Simulation summary

Calculations on hexagonal Ru12Y2Si7 (P-6, no. 174) with r2SCAN yield an unscreened plasma frequency of 2.00 eV, a Fermi velocity v_F (rms) of 1.56 ×10⁵ m/s, a ρ_0 × λ of 21.1 ×10⁻¹⁶ Ω m², an ω_p,min of 1.24 eV, an ω_p,max of 3.00 eV and a resistivity scaling figure of merit ρλ for the best axis of 10.4 ×10⁻¹⁶ Ω m². With r2SCAN, we obtain for NiAs-type CrTe (P63/mmc, no. 194) an unscreened plasma frequency of 3.04 eV, a Fermi velocity v_F (rms) of 4.37 ×10⁵ m/s, a ρ_0 × λ of 25.9 ×10⁻¹⁶ Ω m², an ω_p,min of 2.58 eV, an ω_p,max of 3.80 eV and a resistivity scaling figure of merit ρλ for the best axis of 16.7 ×10⁻¹⁶ Ω m². Calculations on Cr3O5 (C2/c) with r2SCAN+U yield an unscreened plasma frequency of 0.70 eV, a Fermi velocity v_F (rms) of 1.30 ×10⁵ m/s, a ρ_0 × λ of 144 ×10⁻¹⁶ Ω m², an ω_p,min of 0.29 eV, an ω_p,max of 1.09 eV and a resistivity scaling figure of merit ρλ for the best axis of 61.5 ×10⁻¹⁶ Ω m². With r2SCAN, we obtain for tetragonal Zn3Ni12Hf (P4/mmm, no. 123) an unscreened plasma frequency of 3.47 eV, a Fermi velocity v_F (rms) of 2.88 ×10⁵ m/s, a ρ_0 × λ of 14.3 ×10⁻¹⁶ Ω m², an ω_p,min of 2.41 eV, an ω_p,max of 3.89 eV and a resistivity scaling figure of merit ρλ for the best axis of 11.3 ×10⁻¹⁶ Ω m².